Calculated properties

* monoclinic indium vanadate in C2/m, In 3d core level, reference: indium, in space group 139: r²SCAN binding energy below the valence band edge 442.76 eV, chemical shift of the core level -1.14 eV, initial-state shift -2.69 eV, relaxation contribution to the binding energy shift 1.56 eV
* orthorhombic lanthanum tritelluride in Cmcm: r2SCAN + spin-orbit coupling (remark: The undoped crystal's own electrons and holes change the coefficient by 10 μV/K or more up to 10²¹ per cm³ at 300 K, up to 10²¹ at 600 K and up to 10²¹ at 900 K, and the second set's often at heavier doping and lower temperature too. Those values, of which some even have their sign reversed, hang on the overlap, and on giving electrons and holes the same relaxation time. r2SCAN can close a real gap. HSE06 gives these bands no gap) Seebeck coefficient S of the undoped material at 300 K -2 uV/K, Seebeck coefficient S of the undoped material at 600 K -4 uV/K
* monoclinic CaYb(CN₂)Cl₂ in Cm: r²SCAN volume per atom 18.1 A^3/atom
* ZrPtGa in P-62c: r²SCAN Eliashberg coupling constant λ 0.51, relative contribution of the three lowest phonon branches to λ 20 %, superconducting transition temperature 1.1 K, T_c^aniso 1.1 K, McMillan T_c 1.2 K, Allen–Dynes T_c 1.2 K
* bcc niobium: r²SCAN wavelength at the reflectance minimum 570 nm, reflectivity at the dip wavelength 54 %
* pyrochlore yttrium dititanate: HSE06 computed E_g (direct) 4.51 eV, computed E_g^SOC 4.50 eV
* cubic YScRhIr in F4̄3m: r²SCAN G-modulus 45.8 GPa, Young's modulus 124 GPa, Poisson ratio 0.36, ρ 9.76 g/cm^3, bulk modulus 144 GPa, elastic anisotropy index Aᵁ 0.13
* tetragonal TaRu₂Si in P4/mmm: PBEsol elastic-constant Debye temperature T_D 419.4 K
* monoclinic Ba₂AlTe₄ in P2₁/m, neutral Te vacancy (V_Te) (site 2 of 3), 28-atom supercell: vdW-DF3-opt2 (remark: doubtful: the cells may differ in a second way, such as a distortion that only some of them made, so their differences needn't come from the stated change) density of states within about 0.4 eV of the Fermi energy 0.041 states/eV per atom
* majindeite (Mg₂Mo₃O₈), Mg on the Mo site (Mg_Mo), in the growth limit that most favours this defect: r2SCAN with HSE06 band edges (remark: further charges may be stable) defect formation energy with E_F halfway between the VBM and CBM 1.39 eV
* triclinic arsenic oxytrifluoride in P1: r2SCAN+rVV10 G-modulus 11.5 GPa, Young's modulus 29.1 GPa, Poisson ratio 0.27, ρ 3.87 g/cm^3, bulk modulus 15.4 GPa, elastic anisotropy index Aᵁ 4.7
* trigonal YHfTaO₆ in P3̄1c: SevenNet-l3i5 (machine-learned potential) Hill shear modulus 71.53 GPa, Hill-averaged Young's modulus 184.7 GPa, second-order elastic constant C11 301.1 GPa, second-order elastic constant C12 139.6 GPa, second-order elastic constant C13 95.92 GPa, second-order elastic constant C33 156.2 GPa
* Na3Y(CO3)3 in Ama2, at 300 K: r²SCAN phonon frequency below which 50% of the heat is carried 51 1/cm
* TiO₂ (101) (anatase structure)/Mo (110) interface: r2SCAN+rVV10 (remark: this method failed a lab check: a work of adhesion's change between two substrates) ideal work of separation 1.83 J m⁻², work of adhesion (limited to the metal's work of cohesion) 1.83 J m⁻², Young contact angle θ_Y 117 degrees
* double perovskite LiLa₂MoO₆: r2SCAN+U largest atomic magnetic moment 0.51 Bohr magnetons, magnetization 0.09 T, E(lowest non-FM order) − E(FM) 1 meV per magnetic atom
* CaMg2Ag4Zn in R-3m: r²SCAN G-modulus 17.3 GPa, Young's modulus 46.6 GPa, Poisson ratio 0.35, ρ 6.12 g/cm^3, bulk modulus 46.2 GPa, elastic anisotropy index Aᵁ 4.3